1. Cl6 K2 Np1 [C2/m]: r2SCAN+rVV10 E above hull 12 meV atom⁻¹, atomisation energy per atom 3.92 eV per atom, mass density 3.31 g/cc, formation energy with SOC -2.292 eV per atom
2. Co3 Ir3 Mo2 [P-6m2]: r²SCAN magnitude of the Mo spin magnetic moment with spin-orbit coupling 0.23 Bohr magnetons, magnitude of the Co spin magnetic moment with spin-orbit coupling 1.51 Bohr magnetons, net spin moment μ_S from a spin-orbit calculation 3.68 μB per formula unit
3. wülfingite (Zn(OH)2): r²SCAN maximum phonon frequency 3418 1/cm, highest LO phonon frequency at Γ 3418 1/cm, average phonon frequency ⟨ω⟩ 887 1/cm, Debye temperature from the mean phonon frequency 1702 K, width of the widest forbidden frequency range between phonon bands 2073 1/cm, energy of zero-point lattice vibrations 165.0 meV atom⁻¹
4. amorphous Si56B24Sr20 oxide: r2SCAN+rVV10 (remark: a learned potential made the glass) longitudinal acoustic (LA) sound velocity v_LA 4.95 km s⁻¹, transverse speed of sound 2.83 km s⁻¹
5. interface of MgS1−xTex (x = 0.375) with Hg0.625Mg0.375S0.75Se0.25 grown on InP(001): HSE06 + spin-orbit coupling electron barrier from MgS0.625Te0.375 into Hg0.625Mg0.375S0.75Se0.25 -1.793 eV, hole barrier from MgS0.625Te0.375 into Hg0.625Mg0.375S0.75Se0.25 0.438 eV, theoretical energy gap of MgS0.625Te0.375 2.732 eV, theoretical energy gap of Hg0.625Mg0.375S0.75Se0.25 1.378 eV
6. Ge6 Pd4 Sc5 [Immm]: r²SCAN plasma energy ħω_p 2.13 eV, root mean square (RMS) electron velocity on the Fermi surface 3.40 ×10⁵ m/s, electrical resistivity times electron MFP 41.4 ×10⁻¹⁶ Ω m², smallest principal plasma frequency 1.67 eV, ω_p,max 2.82 eV, ρ × λ (best axis) 26.5 ×10⁻¹⁶ Ω m²
7. HfCo2Si2 [I4/mmm]: PBEsol + spin-orbit coupling Drude plasma energy 4.4 eV, RMS Fermi speed 0.47 ×10⁶ m/s, logarithmic moment ω_ln of the Eliashberg function 21 meV, α²F(ω)/ω-weighted RMS phonon energy 30 meV, λ⟨ω²⟩ 190 meV², phonon energy at 50% of the integrated e-ph coupling strength λ 19 meV
8. C2 Hf4 In1 Zn1 (11-20) [P-6m2], 4.9 Å thick film: PBEsol electronic density of states near the Fermi level (within about 0.2 eV) 0.837 states/eV per atom
9. Ca3Zn [Cmcm], (001) surface, ending in Ca over CaZn: r²SCAN vacuum work function 2.69 eV
10. Cl8 K1 Li1 Np2 [P-1]: r2SCAN+rVV10 E above hull 117 meV atom⁻¹, atomisation energy per atom 4.23 eV per atom, mass density 3.85 g/cc, formation energy with SOC -2.282 eV per atom
11. CsLu7S11 [Cmce]: PBE0 theoretical minimum vertical gap between the valence and conduction bands 3.68 eV
12. Sc3CrS6 [R-3]: r²SCAN per-atom electron population of the occupied Sc(3d) states 1.6, per-atom electron population of the occupied Cr(3d) states 4.7, barycentre of the filled part of the Cr 3d band referenced to the valence band edge E_v -2.37 eV, per-atom electron population of the occupied S(3p) states 4.8, barycentre of the filled part of the S 3p band referenced to the valence band edge E_v -2.43 eV
13. S1 Sr3 Te2 [P-3m1], conduction electrons: HSE06 + spin-orbit coupling Seebeck coefficient (1e+18 cm⁻³ doping, 300 K) -484 μV K⁻¹, Seebeck coefficient (1e+19 cm⁻³ doping, 300 K) -289 μV K⁻¹, Seebeck coefficient (1e+20 cm⁻³ doping, 300 K) -116 μV K⁻¹, Seebeck coefficient (1e+21 cm⁻³ doping, 300 K) -29 μV K⁻¹
14. I4/mcm Ta2Ni(101) on Pbam PbZrO3(100): r2SCAN+rVV10 (remark: this method failed a lab check: work of separation) ideal work of separation (W_sep) 2.23 J m⁻²
15. Br2 Cl1 Rb3 [P-3m1], at the lattice parameters of Cs3ClBr2: HSE06 theoretical smallest direct gap 5.105 eV
16. La4FeIr5 [C2]: r²SCAN atomic volume 21.8 A^3/atom
17. pyrite-type RuO2: r²SCAN ΔH_f -1.12 eV per atom [measured: RuO2 (P42/mnm): formation enthalpy = -72.8 kcal/mol (298 K)]
18. Zr5Mn4In [P4/mmm]: r²SCAN fractional change in magnetic moment per fractional change in volume 0.95, hydrostatic bulk modulus 83.9 GPa
19. WRhPt [Imm2]: HSE06 electronic density of states near the Fermi level (within about 0.2 eV) 0.421 states/eV per atom, ⟨v_F⟩ 7.825 10⁵ m/s
20. Bi4 Ca1 Mg2 Sr1 [I4mm]: r2SCAN+rVV10 strontium electric field gradient (V_zz) 0.65 ×10²¹ V/m², Sr-site field-gradient asymmetry parameter 0.00, Sr quadrupolar coupling constant C_Q (absolute value) 4.82 MHz, position of the highest-frequency peak in the strontium NQR spectrum 0.804 MHz, calcium electric field gradient (V_zz) 0.23 ×10²¹ V/m², Ca-site field-gradient asymmetry parameter 0.00
21. Bi2 O3 [P-421c]: r²SCAN bismuth electric field gradient (V_zz) -56.0 ×10²¹ V/m², Bi-site field-gradient asymmetry parameter 0.16, Bi quadrupolar coupling constant C_Q (absolute value) 571 MHz, position of the highest-frequency peak in the bismuth NQR spectrum 95.1 MHz
22. As1 K1 P2 Zn4 [R-3m]: r²SCAN (remark: without LO-TO splitting) highest-frequency Γ mode without LO–TO splitting 324 1/cm
23. HfZr2Ru5Si2 [P4/mbm]: r²SCAN per-atom electron population of the occupied Si(3p) states 2.7, occupied Si 3p band center relative to the Fermi level -4.60 eV
24. O8 Sn1 Zr3 [P2]: G₀W₀@r2SCAN (with r2SCAN's spin-orbit coupling added) smallest direct bandgap in single-shot GW (G₀W₀) with spin–orbit effects 5.82 eV, theoretical difference between the direct and fundamental band gaps (G0W0+SOC) 0.11 eV
25. Ge1 Ta1 V1 [Pnma]: r²SCAN atomic volume 15.1 A^3/atom
26. Mo1 Ta4 W1 [P4/mmm]: r²SCAN softest optical mode frequency at q = 0 (negative if unstable) 35.02 1/cm
27. Cu1 P1 Y1 [P-62m], at the lattice parameters of YRuP: MS-PBEl electronic density of states near the Fermi level (within about 0.2 eV) 0.777 states/eV per atom
28. Ag1 As1 Mg1 O4 [I-4]: r²SCAN highest polar LO phonon frequency 892 1/cm
29. Ca7Cd4Sb4Te5 [P-3m1], (01-15) surface: r2SCAN+rVV10 surface ionisation energy 4.05 eV
30. Mg5InGa4 [P4/mmm]: r²SCAN unscreened Drude plasma energy 9.53 eV, minimum unscreened ħω_p over polarizations 9.26 eV, lowest-energy plasmon 12.70 eV, Q_LSP (−ε′/ε″) at 633 nm 6.9, solar absorptance α_s (opaque) 13 %, T_vis of a 10 nm film 42 %
31. Hg1 Pt2 S2 Se2 [P2/m], carriers: electrons: HSE06 HSE06 conduction-band effective mass in the light-mass direction 0.30 m_0, HSE06 conduction-band effective mass in the heavy-mass direction 2.26 m_0, assured m*_DOS,e (HSE06) 0.78 m_0, N_v*K* (electrons, HSE06) 7.5, assured n-type complexity factor calculated with the HSE06 hybrid functional 1.5, HSE06 minimum direct CB1–CB2 splitting near the CBM 0.46 eV
32. InAlTe3 [Cc]: HSE06 ion-clamped dielectric constant 7.87, refr. index 2.81, double refraction 0.111, sub-gap reflectivity R 0.225, high-frequency polarizability α_∞ 28.2 Å³ per formula unit